Computed values

Task: estimate the r²SCAN+rVV10 with HSE06 band edges result for AlGaN$_2$(100) [wurtzite (11-20)] covered by HfO$_2$(010) [Pbca].
Answer: ΔE$_v$ (HfO$_2$ relative to AlGaN$_2$) -1.30 eV and ΔE$_c$ (HfO$_2$ relative to AlGaN$_2$) 0.32 eV

Q: What does r²SCAN+rVV10 with HSE06 band edges give for ScAlN$_2$(100) [wurtzite (11-20)] covered by Al$_5$C$_3$N(0001)?
A: The ΔE$_v$ (Al$_5$C$_3$N relative to ScAlN$_2$) is 0.168 eV and the ΔE$_c$ (Al$_5$C$_3$N relative to ScAlN$_2$) is -1.74 eV.

Task: estimate the r²SCAN+rVV10 with HSE06 band edges result for Cu$_2$CdSiSe$_4$(110) covered by t-HfO$_2$(101).
Answer: ΔE$_v$ (HfO$_2$ relative to Cu$_2$CdSiSe$_4$) -3.22 eV and ΔE$_c$ (HfO$_2$ relative to Cu$_2$CdSiSe$_4$) 1.51 eV

Q: What does r²SCAN+rVV10 with HSE06 band edges give for MgTa$_2$O$_6$(100) covered by HgCdTe$_2$(001) [zincblende (100)]?
A: The ΔE$_v$ (HgCdTe$_2$ relative to MgTa$_2$O$_6$) is 3.39 eV and the ΔE$_c$ (HgCdTe$_2$ relative to MgTa$_2$O$_6$) is -0.62 eV.